## CuAu4Ga2 in R-3m
r²SCAN results
colour CIELAB (L*): 86
colour CIELAB (a*): 9
colour CIELAB (b*): 17
colour CIELAB (C*): 20

## RhSr₅Cl₅ in C2/m, monoclinic
r2SCAN+rVV10 results
mean Bader charge (Sr): 1.42 e
mean Bader charge (Rh): -2.64 e
mean Bader charge (Cl): -0.89 e

## Cu₂Pt₃Mo in P4/mmm, tetragonal
r2SCAN+SOC results
density of states within about 0.2 eV of the Fermi level: 0.601 states/eV per atom

## ZnIr2Sn2 in P-3m1
r²SCAN results
energy of formation: -0.23 eV/atom

## FeCo6Ge in P-6m2
r²SCAN results
states at the Fermi level per eV per atom of its element (Fe 3d): 0.61
states at the Fermi level per eV per atom of its element (Co 3d): 1.12
states at the Fermi level per eV per atom of its element (Ge 4s): 0.044
states at the Fermi level per eV per atom of its element (Ge 4p): 0.27

## VO₂(010) surface in Pca2₁, orthorhombic, O-terminated, with V, O and O beneath, from the bulk band edges
r2SCAN+U results
surface ionization energy: 6.68 eV

## BaAg2GaSn in Imm2, (011) surface, ending in half a plane of Ba over Ag
r²SCAN results
work function: 2.45 eV

## Ni15AlSn4 in P4/mmm
r²SCAN results
net spin moment (with spin-orbit coupling): 1.48 μB per formula unit

## Cd₂Na₃AsO₆ in C2/m, monoclinic, point defect Mg_{Na}, at (0, 0.34, 0), Wyckoff 4g, synthesis conditions most conducive to this defect
r2SCAN with HSE06 band edges results
formation energy with Fermi level at valence band top (charge +1): -1.59 eV
formation energy with Fermi level at valence band top (charge -1): 3.97 eV

## Hf₆ScN₈ in Fm3̄m, cubic
r²SCAN results
field gradient Vzz (Sc): 0.00 ×10²¹ V/m²
field gradient Vzz (Hf): 6.19 ×10²¹ V/m²
field gradient's asymmetry (Hf): 0.95
quadrupole coupling size (Hf): 504 MHz
highest NQR line (Hf): 97.5 MHz

## sinoite (Si₂N₂O), C_{N}–N_{O} pair
HSE06 results
binding energy (positive if they attract) (Fermi level at the valence band's top): 0.85 eV
binding energy (positive if they attract) (Fermi level at mid-gap): -0.52 eV
binding energy (positive if they attract) (Fermi level at the conduction band's bottom): -0.66 eV
binding energy (positive if they attract) (between neutral defects): 0.23 eV

## CuKCsBrCl₆ in I4̄m2, tetragonal
HSE06 results
remark: doubtful: the cell may not be fully relaxed
theoretical band gap: 1.47 eV

## Ge₆SiC in R3m, rhombohedral, +1% strain along the [0001] axis, no transverse cell relaxation
MACE-MPA-0 (machine-learned potential) results
remark: without LO-TO splitting
top optical phonon: 528 cm-1

## HfGe₂/CdS(0001)
r2SCAN with HSE06 band edges results
remark: this method failed a lab check: a barrier's change between two contacts on one III–V crystal; this method failed a lab check: a barrier's change between two nitrides or other such compounds on Si or Ge
electron barrier: -0.45 eV
hole barrier: 2.61 eV

## ThAuKSe₃ in Cmcm, orthorhombic
r2SCAN+rVV10 results
mean Bader charge (K): 0.83 e
mean Bader charge (Au): -0.23 e
mean Bader charge (Th): 2.22 e
mean Bader charge (Se): -0.94 e

## Be₂TlRb₃F₈ in P3̄m1, trigonal
r²SCAN results
theoretical band gap: 5.49 eV